First-principles data

At the DFT-HSE06 level, CaFe2O4-type calcium gallate shows a net magnetization of 0.00 μB per atom. At the r2SCAN+rVV10 level, LiSc3Cl8 (space group R-3m) shows a net magnetization of 0.00 μB per atom. According to DFT-r2SCAN, Lu3Ni8Al (space group P63/mmc) has a net magnetization of 0.00 μB per atom. At the DFT-r2SCAN level, La₅Ti₂O₁₂ (space group C2/m) shows a net magnetization of 0.05 μB per atom. According to DFT-r2SCAN, LaTi₄Sb₁₂ (space group Im-3) (remark: the magnetic order is undecided) has a net magnetization of 0.05 μB per atom. According to HSE12s, Fe₅Ni₆Ge (space group C2/m) has a net magnetization of 1.71 μB per atom. At the DFT-PBEsol level, NbMn3Pd12 (space group P4/mmm) shows a net magnetization of 0.83 μB per atom. According to DFT-r2SCAN, LiPdAlF₆ (space group P-31c) has a net magnetization of 0.00 μB per atom. According to DFT-r2SCAN, Ba₂CaPaO₆ (space group P2₁/c) has a net magnetization of 0.10 μB per atom. According to DFT-r2SCAN, Ni₂Rh₃Ir₂ (space group P-1) has a net magnetization of 0.28 μB per atom. At the DFT-r2SCAN level, WFeRuIr (space group Pmmm) shows a net magnetization of 0.00 μB per atom. At the r2SCAN+U level, GaVO₃ (space group P6₃/mmc) shows a net magnetization of 0.40 μB per atom. According to r2SCAN+rVV10, Na₃Y₂PaSe₆ (space group C2/m) has a net magnetization of 0.00 μB per atom. At the DFT-r2SCAN level, Y₂Cu₂Tl (space group Cmmm) shows a net magnetization of 0.00 μB per atom. According to DFT-r2SCAN, Cs2Cu2TiTe4 (space group C222) has a net magnetization of 0.00 μB per atom. According to r2SCAN+rVV10, Hf₃CuO (space group Cmcm) has a net magnetization of 0.00 μB per atom.